compound	space group	method	result
TiAuAl	F-43m	rSCAN	volume of the conventional unit cell 223.2 Å³; number of formula units Z 4; volume per atom 18.60 Å³
Au2S	Pn-3m	PW91	cell volume (6 atoms) 153.8 Å³
Eu3NbO6	P21/c	DFT (r2SCAN)	unit-cell volume 286.0 Å³; number of formula units Z 2; volume per atom 14.30 Å³
Ag3PS4	P-43m	hybrid DFT (HSE06)	unit cell volume 177.5 Å³; number of atoms in the cell 8
HfTi2Mo2N5	R-3m	PET-OMat-S (machine-learned potential)	unit cell volume (hexagonal axes, Z = 3) 307.4 Å³
ZrVSi	P4/nmm	DFT (r2SCAN)	cell volume 97.86 Å³; number of atoms in the cell 6
BaCd4La	F-43m	PET-MAD-S 1.6 (machine-learned potential)	unit cell volume 658.9 Å³; number of atoms in the cell 24; volume per atom 27.45 Å³
V4Mn2Zn3C3	C2/c	DFT (r2SCAN)	unit cell volume 562.6 Å³; number of atoms in the cell 48; volume per atom 11.72 Å³
CaAl2P2	P63/mmc	DFT (PBEsol)	unit-cell volume 209.8 Å³; number of atoms in the cell 10; volume per atom 20.98 Å³
CsSnCl3	P213	DFT (PBE)	volume of the conventional unit cell (20 atoms) 858.4 Å³
La4Pd2Ag5	P2/m	DFT (r2SCAN)	unit-cell volume (11 atoms) 274.6 Å³
Cu2SnSiO4	P-3m1	SevenNet-l3i5 (machine-learned potential)	cell volume V 99.62 Å³; number of atoms in the cell 8
BaAg2RuBr8	P-1	r²SCAN+rVV10	volume of the conventional unit cell (12 atoms) 342.2 Å³
Ga2AsN	P-4m2	DFT (LDA)	volume of the conventional unit cell (Z = 1) 65.02 Å³; volume per atom 16.26 Å³
LuThNbO6	Imm2	DFT (r2SCAN)	unit cell volume (18 atoms) 218.7 Å³
Cd2AlPO2	Cmc21	DFT (r2SCAN)	cell volume (24 atoms) 406.5 Å³; volume per atom 16.94 Å³
PdTe2	P-3m1	optB88-vdW	unit cell volume (3 atoms) 78.73 Å³
Cs2YbCuCl6	Fm-3m	r²SCAN+rVV10	unit-cell volume (Z = 4) 1079 Å³; volume per atom 26.97 Å³
Ir3Se2Te4	C2/m	SevenNet-l3i5 (machine-learned potential)	volume of the unit cell 414.1 Å³; number of atoms in the cell 18
Ta2NbN3	Pmc21	MACE-MPA-0 (machine-learned potential)	unit cell volume (12 atoms) 136.3 Å³; volume per atom 11.36 Å³
Pb3C12ClF5	P1	DFT (r2SCAN)	unit cell volume 294.0 Å³; number of formula units Z 1; volume per atom 14.00 Å³
wurtzite HgTe	-	DFT (PBEsol)	volume of the conventional unit cell (4 atoms) 138.5 Å³; volume per atom 34.64 Å³
AlSb2AsTe5	P3m1	rev-vdW-DF2	conventional cell volume (Z = 1) 265.9 Å³
TlBaCu4Se4	Cmmm	DFT (r2SCAN)	conventional cell volume 427.4 Å³; number of formula units Z 2